{"formula": "cubic HfZr3Co4Ni4In4", "sg": "P-43m, cubic", "xc": "DFT (LDA)", "remark": "another spin order may be lower", "total spin moment [μB/formula unit]": 2.01}
{"formula": "orthorhombic Na3VOS3", "sg": "Cmc2_1, orthorhombic", "xc": "r²SCAN+rVV10", "total spin moment [μB/formula unit]": 0.00}
{"formula": "rhombohedral InGaS3", "sg": "R3m, rhombohedral", "xc": "r²SCAN+rVV10", "total spin moment [μB/formula unit]": 0.00}
{"formula": "rhombohedral Li4MgRh3O8", "sg": "R-3m, rhombohedral", "xc": "DFT (r2SCAN)", "total spin moment [μB/formula unit]": 0.00}
{"formula": "hexagonal Ta2Fe3Sn", "sg": "P6_3/mmc, hexagonal", "xc": "DFT (r2SCAN)", "total spin moment [μB/formula unit]": 0.00}
{"formula": "rhombohedral Zr2Cu3Be14", "sg": "R32, rhombohedral", "xc": "DFT (r2SCAN)", "total spin moment [μB/formula unit]": 0.00}
{"formula": "trigonal MoCl3 (molybdenum(III) chloride)", "sg": "P-31m, trigonal", "xc": "r²SCAN+U", "total spin moment [μB/formula unit]": 0.00}
{"formula": "tetragonal TiV2As", "sg": "I4/mcm, tetragonal", "xc": "DFT-PBE", "total spin moment [μB/formula unit]": 0.00}
{"formula": "orthorhombic LiAlTe2 (lithium aluminum ditelluride)", "sg": "Pna2_1, orthorhombic", "xc": "DFT (r2SCAN)", "total spin moment [μB/formula unit]": 0.00}
{"formula": "orthorhombic YURh4B4C2", "sg": "Cmmm, orthorhombic", "xc": "DFT-PBEsol", "remark": "another spin order may be lower", "total spin moment [μB/formula unit]": 1.4}
{"formula": "hexagonal MnS (manganous sulfide)", "sg": "P6_3/mmc, hexagonal", "xc": "DFT-PBEsol", "total spin moment [μB/formula unit]": 0.00}
{"formula": "antiperovskite MnFe3N", "xc": "revPBE", "total spin moment [μB/formula unit]": 9.80}
{"formula": "tetragonal Ag2FeCuBi2O8", "sg": "P-4, tetragonal", "xc": "PBEsol+SOC", "remark": "another spin order may be lower", "total spin moment [μB/formula unit]": 3.17}
{"formula": "Sc3AlO6", "sg": "R-3", "xc": "r²SCAN+rVV10", "total spin moment [μB/formula unit]": 0.00}
{"formula": "tetragonal Ba2NiPdO5", "sg": "P4/nmm, tetragonal", "xc": "r²SCAN+U", "total spin moment [μB/formula unit]": 0.00}
{"formula": "monoclinic (SO2)(Cl2)", "sg": "P2/c, monoclinic", "xc": "rev-vdW-DF2", "total spin moment [μB/formula unit]": 0.00}